BaB₂S₄ [Cccm] / r2SCAN / E_hull 30 meV atom⁻¹ / cohesive energy per atom 4.87 eV/atom / ρ 3.16 g/cm^3
C₁₂H₈ClNO₅S [P1̄] / r2SCAN+rVV10 / E_hull 401 meV atom⁻¹ / cohesive energy per atom 5.01 eV/atom / ρ 1.73 g/cm^3
Ag₂La₂As₃ [C2/m] / r2SCAN / E_hull 54 meV atom⁻¹ / cohesive energy per atom 4.19 eV/atom / ρ 7.00 g/cm^3
La3CAs [Cmcm] / r2SCAN+rVV10 / E_hull 55 meV atom⁻¹ / cohesive energy per atom 5.50 eV/atom / ρ 6.59 g/cm^3